compound & space group & theory & remark & result \\
\hline
a-Ta0.48Al0.27Hf0.25O2.105 & - & r²SCAN+rVV10 & a learned potential made the glass & vibrational entropy at 300 K 2.25 k_B per atom; zero-point energy 75.5 meV/atom \\
tetragonal Rh-Pd-Zn-Sn compound RhPdZnSn & I-4m2, no. 119 & r2SCAN & - & energy above hull 80 meV/atom; cohesive energy 4.03 eV/atom; states at Fermi level 0.38 per eV per atom; unenhanced Sommerfeld coefficient 3.56 mJ/(mol K²); density 10.6 g/cm³; formation energy with spin-orbit coupling -0.462 eV/atom \\
orthorhombic NaTaO3 & Pnma, no. 62 & r2SCAN & - & vibrational entropy (50 K) 7.0 J/(mol K); vibrational entropy (100 K) 28.5 J/(mol K); vibrational entropy (200 K) 73.5 J/(mol K); vibrational entropy (298 K) 110.0 J/(mol K); vibrational entropy (600 K) 186.5 J/(mol K); vibrational entropy (1000 K) 247.5 J/(mol K) \\
Heusler LiAg2In & Fm-3m & r2SCAN & - & energy above hull 0.0 meV/atom; cohesive energy 2.65 eV/atom; states at Fermi level 0.27 per eV per atom; unenhanced Sommerfeld coefficient 2.52 mJ/(mol K²); density 7.90 g/cm³ \\
La2ScMgO & P4/mmm & r2SCAN & - & energy above hull 20 meV/atom; cohesive energy 4.61 eV/atom; states at Fermi level 0.99 per eV per atom; unenhanced Sommerfeld coefficient 11.70 mJ/(mol K²); density 4.95 g/cm³ \\
orthorhombic barium palladium germanide (BaPdGe3) & Cmcm, no. 63 & r2SCAN & - & energy above hull 24 meV/atom; cohesive energy 4.12 eV/atom; states at Fermi level 0.31 per eV per atom; unenhanced Sommerfeld coefficient 3.65 mJ/(mol K²); density 7.02 g/cm³ \\
ReTe2Cl12 & P-1 & r²SCAN+rVV10 & - & vibrational entropy (50 K) 94 J/(mol K); vibrational entropy (100 K) 224 J/(mol K); vibrational entropy (200 K) 422 J/(mol K); vibrational entropy (298 K) 556 J/(mol K); vibrational entropy (600 K) 808 J/(mol K); vibrational entropy (1000 K) 996 J/(mol K) \\
cubic Sc-Mn-Rh compound ScMn3Rh4 & Im-3m, no. 229 & r2SCAN & - & energy above hull 0.0 meV/atom; cohesive energy 5.05 eV/atom; states at Fermi level 0.66 per eV per atom; unenhanced Sommerfeld coefficient 12.48 mJ/(mol K²); density 8.90 g/cm³ \\
monoclinic C4H4MnN8O2 & P2_1/c, no. 14 & r²SCAN+rVV10 & - & isochoric heat capacity (50 K) 51 J/(mol K); isochoric heat capacity (100 K) 108 J/(mol K); isochoric heat capacity (200 K) 180 J/(mol K); isochoric heat capacity (298 K) 234 J/(mol K); isochoric heat capacity (600 K) 336 J/(mol K); isochoric heat capacity (1000 K) 399 J/(mol K) \\
monoclinic potassium strontium cerium selenide (K2SrCeSe4) & P2/m, no. 10 & r²SCAN+rVV10 & - & isochoric heat capacity (50 K) 86.4 J/(mol K); isochoric heat capacity (100 K) 155.2 J/(mol K); isochoric heat capacity (200 K) 186.4 J/(mol K); isochoric heat capacity (298 K) 193.6 J/(mol K); isochoric heat capacity (600 K) 198.4 J/(mol K); isochoric heat capacity (1000 K) 199.2 J/(mol K) \\
orthorhombic hafnium tin oxide (HfSnO4) & Pmmm, no. 47 & r2SCAN & - & lowest optical phonon at the zone centre (negative if imaginary) 64.22 cm⁻¹; mean linear thermal expansion coefficient at 300 K 2.733 10⁻⁶/K; mean Grüneisen parameter at 300 K 0.703; heat capacity at constant pressure at 300 K 112.86 J/(mol K); entropy at 298.15 K 112.80 J/(mol K) \\
hexagonal LiAl2(OH)6Cl & - & r²SCAN+rVV10 & - & isochoric heat capacity (50 K) 24 J/(mol K); isochoric heat capacity (100 K) 66 J/(mol K); isochoric heat capacity (200 K) 155 J/(mol K); isochoric heat capacity (298 K) 221 J/(mol K); isochoric heat capacity (600 K) 304 J/(mol K); isochoric heat capacity (1000 K) 339 J/(mol K) \\